Computed values

Within r2SCAN+U+rVV10, cubic Rb₂CaNiBr₆ (space group No. 225) is found to have a convex hull distance ΔE_hull of 46 meV atom⁻¹ and a crystallographic density Dx of 4.02 g/cc.

Ti4NbS8 (space group R-3m) was studied in r²SCAN, where its magnetization equals 0.022 T and its spin polarization ratio at the Fermi level equals 33 %.

P-type carriers in pyrite-type osmium disulfide was studied in r2SCAN + SOC (remark: The undoped crystal's own electrons and holes change the coefficient by 10 μV/K or more up to 10²⁰ per cm³ at 300 K, up to 10²¹ at 600 K and up to 10²¹ at 900 K, and the second set's often at heavier doping and lower temperature too. Those values, of which some even have their sign reversed, hang on the gap, and on giving electrons and holes the same relaxation time. r2SCAN usually makes a gap too narrow. HSE06 gives these bands a gap of 0.67 eV), where its Seebeck coefficient at 600 K and a carrier concentration of 1e+18 cm⁻³ equals -86 μV/K, its Seebeck coefficient at 600 K and a carrier concentration of 1e+19 cm⁻³ equals -80 μV/K, its Seebeck coefficient at 600 K and a carrier concentration of 1e+20 cm⁻³ equals 36 μV/K and its Seebeck coefficient at 600 K and a carrier concentration of 1e+21 cm⁻³ equals 208 μV/K.

Within r2SCAN+U+rVV10, monoclinic FeTe₂O₅Br (space group No. 14) is found to have a ΔEf of -1.22 eV per atom.